According to r2SCAN, intermetallic Rh6ZnIn5 [Cmmm] has a zinc electric field gradient (V_zz) of 0.30 ×10²¹ V/m², a Zn quadrupolar asymmetry parameter η_Q of 0.82, a magnitude of C_Q(Zn) of 0.877 MHz and a Zn NQR frequency ν_NQR (highest line) of 0.239 MHz. According to r2SCAN, scheelite-type yttrium orthovanadate [I4_1/a] has an oxygen electric field gradient (V_zz) of 3.09 ×10²¹ V/m², an O quadrupolar asymmetry parameter η_Q of 0.58, a magnitude of C_Q(O) of 1.91 MHz and an O NQR frequency ν_NQR (highest line) of 0.543 MHz. According to r²SCAN+U, the barium plutonium chloride BaPuCl4 [C2/c] has a barium electric field gradient (V_zz) of 6.48 ×10²¹ V/m², a Ba quadrupolar asymmetry parameter η_Q of 0.18, a magnitude of C_Q(Ba) of 37.0 MHz and a Ba NQR frequency ν_NQR (highest line) of 18.6 MHz. According to r2SCAN, ordered FeGa0.5Al0.5 [I4/mmm] has an aluminum electric field gradient (V_zz) of 0.75 ×10²¹ V/m², an Al quadrupolar asymmetry parameter η_Q of 0.00, a magnitude of C_Q(Al) of 2.67 MHz and an Al NQR frequency ν_NQR (highest line) of 0.800 MHz. At the r2SCAN level, the lithium beryllium antimonide LiBeSb [P6_3mc] shows a lithium electric field gradient (V_zz) of 0.024 ×10²¹ V/m², a Li quadrupolar asymmetry parameter η_Q of 0.00, a magnitude of C_Q(Li) of 0.023 MHz, a Li NQR frequency ν_NQR (highest line) of 0.012 MHz, a beryllium electric field gradient (V_zz) of 0.10 ×10²¹ V/m² and a Be quadrupolar asymmetry parameter η_Q of 0.00. According to r2SCAN, La3Rh2PtIn3 [P-62m] has an indium electric field gradient (V_zz) of 2.58 ×10²¹ V/m², an In quadrupolar asymmetry parameter η_Q of 0.05, a magnitude of C_Q(In) of 48.2 MHz and an In NQR frequency ν_NQR (highest line) of 8.03 MHz. At the r2SCAN level, La2Mg6Si3 [P-62m] shows a lanthanum electric field gradient (V_zz) of -5.42 ×10²¹ V/m², a La quadrupolar asymmetry parameter η_Q of 0.00, a magnitude of C_Q(La) of 27.0 MHz, a La NQR frequency ν_NQR (highest line) of 5.78 MHz, a silicon electric field gradient (V_zz) of -0.88 ×10²¹ V/m² and a Si quadrupolar asymmetry parameter η_Q of 0.13. According to r2SCAN, the tantalum chromium silicide Ta2Cr3Si [P6_3/mmc] has a tantalum electric field gradient (V_zz) of -8.29 ×10²¹ V/m², a Ta quadrupolar asymmetry parameter η_Q of 0.00, a magnitude of C_Q(Ta) of 635 MHz, a Ta NQR frequency ν_NQR (highest line) of 136 MHz, a chromium electric field gradient (V_zz) of 5.12 ×10²¹ V/m² and a Cr quadrupolar asymmetry parameter η_Q of 0.72. According to r²SCAN+rVV10, the cesium holmium tin chloride CsHoSnCl6 [P312] has a chlorine electric field gradient (V_zz) of -4.24 ×10²¹ V/m², a Cl quadrupolar asymmetry parameter η_Q of 0.77, a magnitude of C_Q(Cl) of 8.38 MHz and a Cl NQR frequency ν_NQR (highest line) of 4.59 MHz. According to r2SCAN, the lanthanum platinum gallium silicide LaPtGaSi [Cmcm] has a lanthanum electric field gradient (V_zz) of 3.28 ×10²¹ V/m², a La quadrupolar asymmetry parameter η_Q of 0.17, a magnitude of C_Q(La) of 16.3 MHz, a La NQR frequency ν_NQR (highest line) of 3.49 MHz, a gallium electric field gradient (V_zz) of -3.18 ×10²¹ V/m² and a Ga quadrupolar asymmetry parameter η_Q of 0.75. At the r2SCAN level, intermetallic La2AgAl7 [P-4m2] shows a lanthanum electric field gradient (V_zz) of 3.85 ×10²¹ V/m², a La quadrupolar asymmetry parameter η_Q of 0.65, a magnitude of C_Q(La) of 19.2 MHz, a La NQR frequency ν_NQR (highest line) of 3.93 MHz, a silver electric field gradient (V_zz) of -5.24 ×10²¹ V/m² and an Ag quadrupolar asymmetry parameter η_Q of 0.00. At the r2SCAN level, the nickel silicide NiSi64 [P-43m] shows a nickel electric field gradient (V_zz) of 0.00 ×10²¹ V/m².